Computed values

r²SCAN+rVV10 run on Rb2SrUTe4 in No. 10 finished: field gradient Vzz (Sr) = 1.44 ×10²¹ V/m², field gradient's asymmetry (Sr) = 0.86, quadrupole coupling size (Sr) = 10.6 MHz, highest NQR line (Sr) = 1.66 MHz
r²SCAN+rVV10 run on Fr2GeOS2 in No. 12 finished: field gradient Vzz (Ge) = 9.83 ×10²¹ V/m², field gradient's asymmetry (Ge) = 0.38, quadrupole coupling size (Ge) = 46.6 MHz, highest NQR line (Ge) = 7.67 MHz, field gradient Vzz (O) = -9.33 ×10²¹ V/m², field gradient's asymmetry (O) = 0.90
r²SCAN+U run on RaUO3 in No. 74 finished: field gradient Vzz (Ra) = -11.2 ×10²¹ V/m², field gradient's asymmetry (Ra) = 0.76
r²SCAN+rVV10 run on CrV2Te2Se4 in No. 7 finished: field gradient Vzz (Cr) = -2.27 ×10²¹ V/m², field gradient's asymmetry (Cr) = 0.42, quadrupole coupling size (Cr) = 8.22 MHz, highest NQR line (Cr) = 4.23 MHz
r²SCAN+rVV10 run on C7H4N3OTl in No. 14 finished: field gradient Vzz (Tl) = -10.1 ×10²¹ V/m², field gradient's asymmetry (Tl) = 0.80, field gradient Vzz (O) = 19.9 ×10²¹ V/m², field gradient's asymmetry (O) = 0.97, quadrupole coupling size (O) = 12.3 MHz, highest NQR line (O) = 3.27 MHz
r²SCAN+U run on KPbCeBr6 in No. 163 finished: field gradient Vzz (Br) = -10.4 ×10²¹ V/m², field gradient's asymmetry (Br) = 0.63, quadrupole coupling size (Br) = 77.3 MHz, highest NQR line (Br) = 41.2 MHz
r2SCAN meta-GGA run on ScInO3 in Pnma finished: field gradient Vzz (Sc) = -6.11 ×10²¹ V/m², field gradient's asymmetry (Sc) = 0.59, quadrupole coupling size (Sc) = 32.5 MHz, highest NQR line (Sc) = 6.70 MHz, field gradient Vzz (In) = 12.8 ×10²¹ V/m², field gradient's asymmetry (In) = 0.36
r2SCAN meta-GGA run on TiNb2Bi in Cmcm finished: field gradient Vzz (Ti) = 1.12 ×10²¹ V/m², field gradient's asymmetry (Ti) = 0.54, quadrupole coupling size (Ti) = 6.69 MHz, highest NQR line (Ti) = 1.39 MHz, field gradient Vzz (Bi) = 7.78 ×10²¹ V/m², field gradient's asymmetry (Bi) = 0.82
r2SCAN meta-GGA run on V2Ni9Ga in No. 123 finished: field gradient Vzz (V) = 1.22 ×10²¹ V/m², field gradient's asymmetry (V) = 0.00, quadrupole coupling size (V) = 1.54 MHz, highest NQR line (V) = 0.330 MHz, field gradient Vzz (Ga) = 0.50 ×10²¹ V/m², field gradient's asymmetry (Ga) = 0.00
r2SCAN meta-GGA run on CsRa2Nb3O10 in No. 123 finished: field gradient Vzz (Cs) = 1.98 ×10²¹ V/m², field gradient's asymmetry (Cs) = 0.00, quadrupole coupling size (Cs) = 0.164 MHz, highest NQR line (Cs) = 0.035 MHz, field gradient Vzz (Ra) = 4.86 ×10²¹ V/m², field gradient's asymmetry (Ra) = 0.00
r²SCAN+U run on DyCrTeO6 in No. 163 finished: field gradient Vzz (Cr) = 0.89 ×10²¹ V/m², field gradient's asymmetry (Cr) = 0.02, quadrupole coupling size (Cr) = 3.22 MHz, highest NQR line (Cr) = 1.61 MHz, field gradient Vzz (Te) = 3.06 ×10²¹ V/m², field gradient's asymmetry (Te) = 0.04
r²SCAN+U run on Na2MnP5O15 in No. 11 finished: field gradient Vzz (Na) = 1.17 ×10²¹ V/m², field gradient's asymmetry (Na) = 0.49, quadrupole coupling size (Na) = 2.93 MHz, highest NQR line (Na) = 1.52 MHz, field gradient Vzz (Mn) = -3.91 ×10²¹ V/m², field gradient's asymmetry (Mn) = 0.23
r2SCAN meta-GGA run on La2Pt3SnSi4 in No. 115 finished: field gradient Vzz (La) = -4.68 ×10²¹ V/m², field gradient's asymmetry (La) = 0.98, quadrupole coupling size (La) = 23.3 MHz, highest NQR line (La) = 4.48 MHz, field gradient Vzz (Sn) = -18.9 ×10²¹ V/m², field gradient's asymmetry (Sn) = 0.00
r²SCAN+rVV10 run on Fr2PCl5 in No. 107 finished: field gradient Vzz (Fr) = 7.01 ×10²¹ V/m², field gradient's asymmetry (Fr) = 0.66, field gradient Vzz (P) = -5.01 ×10²¹ V/m², field gradient's asymmetry (P) = 0.00
r²SCAN+rVV10 run on Be2Te7Cl6 in No. 58 finished: field gradient Vzz (Be) = -0.22 ×10²¹ V/m², field gradient's asymmetry (Be) = 0.84, quadrupole coupling size (Be) = 0.278 MHz, highest NQR line (Be) = 0.154 MHz
r²SCAN+rVV10 run on GaSi2Te6 in No. 15 finished: field gradient Vzz (Ga) = -3.34 ×10²¹ V/m², field gradient's asymmetry (Ga) = 0.17, quadrupole coupling size (Ga) = 13.8 MHz, highest NQR line (Ga) = 6.93 MHz, field gradient Vzz (Si) = 0.86 ×10²¹ V/m², field gradient's asymmetry (Si) = 0.66
r2SCAN meta-GGA run on Sc3Co2Sn4 in C2/m finished: field gradient Vzz (Co) = -2.23 ×10²¹ V/m², field gradient's asymmetry (Co) = 0.85, quadrupole coupling size (Co) = 22.6 MHz, highest NQR line (Co) = 4.47 MHz
r2SCAN meta-GGA run on V5CrRu6 in No. 65 finished: field gradient Vzz (Cr) = -0.74 ×10²¹ V/m², field gradient's asymmetry (Cr) = 0.69, quadrupole coupling size (Cr) = 2.67 MHz, highest NQR line (Cr) = 1.44 MHz
r2SCAN meta-GGA run on ordered CaMg0.5Zn1.5 in No. 166 finished: field gradient Vzz (Ca) = 0.56 ×10²¹ V/m², field gradient's asymmetry (Ca) = 0.00, quadrupole coupling size (Ca) = 0.553 MHz, highest NQR line (Ca) = 0.118 MHz, field gradient Vzz (Mg) = -0.22 ×10²¹ V/m², field gradient's asymmetry (Mg) = 0.00
r2SCAN meta-GGA run on BaYPd2As2 in P-3m1 finished: field gradient Vzz (Ba) = -7.36 ×10²¹ V/m², field gradient's asymmetry (Ba) = 0.00, quadrupole coupling size (Ba) = 42.0 MHz, highest NQR line (Ba) = 21.0 MHz, field gradient Vzz (Y) = 0.30 ×10²¹ V/m², field gradient's asymmetry (Y) = 0.00
r²SCAN+rVV10 run on C16H15N3O in No. 2 finished: field gradient Vzz (O) = -13.8 ×10²¹ V/m², field gradient's asymmetry (O) = 0.52, quadrupole coupling size (O) = 8.56 MHz, highest NQR line (O) = 2.45 MHz
r²SCAN+rVV10 run on NaAgCd2Cl6 in No. 15 finished: field gradient Vzz (Cd) = -8.31 ×10²¹ V/m², field gradient's asymmetry (Cd) = 0.82
r2SCAN meta-GGA run on ErTmO2Se in P21/m finished: field gradient Vzz (Se) = 5.27 ×10²¹ V/m², field gradient's asymmetry (Se) = 0.99
r2SCAN meta-GGA run on SmCoSb2 in P4/nmm finished: field gradient Vzz (Co) = -2.15 ×10²¹ V/m², field gradient's asymmetry (Co) = 0.95, quadrupole coupling size (Co) = 21.8 MHz, highest NQR line (Co) = 4.22 MHz
r2SCAN meta-GGA run on Y5Co2Ir in No. 140 finished: field gradient Vzz (Co) = 5.72 ×10²¹ V/m², quadrupole coupling size (Co) = 58.1 MHz, highest NQR line (Co) = 12.4 MHz
r²SCAN+rVV10 run on CsTlTiCl6 in No. 149 finished: field gradient Vzz (Ti) = -0.18 ×10²¹ V/m², field gradient's asymmetry (Ti) = 0.00, quadrupole coupling size (Ti) = 1.08 MHz, highest NQR line (Ti) = 0.231 MHz, field gradient Vzz (Cl) = 8.22 ×10²¹ V/m², field gradient's asymmetry (Cl) = 0.37
r2SCAN meta-GGA run on YNiAs in No. 187 finished: field gradient Vzz (As) = -2.04 ×10²¹ V/m², field gradient's asymmetry (As) = 0.00, quadrupole coupling size (As) = 15.3 MHz, highest NQR line (As) = 7.66 MHz
r²SCAN+rVV10 run on RbLiCaI4 in P21/m finished: field gradient Vzz (Rb) = -2.54 ×10²¹ V/m², field gradient's asymmetry (Rb) = 0.32, quadrupole coupling size (Rb) = 8.21 MHz, highest NQR line (Rb) = 4.17 MHz, field gradient Vzz (Li) = -0.023 ×10²¹ V/m², field gradient's asymmetry (Li) = 0.95
r²SCAN+rVV10 run on KAgReCl6 in P-31c finished: field gradient Vzz (K) = -0.24 ×10²¹ V/m², field gradient's asymmetry (K) = 0.03, quadrupole coupling size (K) = 0.351 MHz, highest NQR line (K) = 0.175 MHz, field gradient Vzz (Ag) = 2.80 ×10²¹ V/m², field gradient's asymmetry (Ag) = 0.01
r2SCAN meta-GGA run on BaCa3Rh in No. 221 finished: field gradient Vzz (Ca) = -4.35 ×10²¹ V/m², field gradient's asymmetry (Ca) = 0.00, quadrupole coupling size (Ca) = 4.29 MHz, highest NQR line (Ca) = 0.919 MHz
r2SCAN meta-GGA run on Na6HgF12 in No. 148 finished: field gradient Vzz (Na) = 0.65 ×10²¹ V/m², field gradient's asymmetry (Na) = 0.73, quadrupole coupling size (Na) = 1.64 MHz, highest NQR line (Na) = 0.889 MHz
r²SCAN+rVV10 run on KNaNbBr6 in P-31c finished: field gradient Vzz (Br) = 19.6 ×10²¹ V/m², field gradient's asymmetry (Br) = 0.40, quadrupole coupling size (Br) = 146 MHz, highest NQR line (Br) = 75.1 MHz